{"compound": "C₁₄H₁₁NO", "space_group": "P2₁", "method": "r2SCAN+rVV10", "B0 [GPa]": 12}
{"compound": "InGaAl₁₀N₁₀As₂", "space_group": "P1", "method": "PET-OMat-S (machine-learned potential)", "B0 [GPa]": 136}
{"compound": "Ba₃PtPd₄Au₄", "space_group": "P2", "system": "2 + 2 superlattice", "method": "PET-OMat-S (machine-learned potential)", "B0 [GPa]": 80}
{"compound": "Sc3ZrAl8", "space_group": "R3m", "method": "DFT-r2SCAN", "B0 [GPa]": 102}
{"compound": "Mn2CoGe", "space_group": "P4/mmm", "method": "DFT-PBEsol", "B0 [GPa]": 204}
{"compound": "Y₂Ru₃Al", "space_group": "P6₃/mmc", "method": "DFT-r2SCAN", "B0 [GPa]": 141}
{"compound": "CuPt₇Ge₂", "space_group": "Cm", "method": "SevenNet-0 (machine-learned potential)", "B0 [GPa]": 169}
{"compound": "h-YFeO₃", "space_group": "P6₃cm", "method": "DFT-r2SCAN", "B0 [GPa]": 168}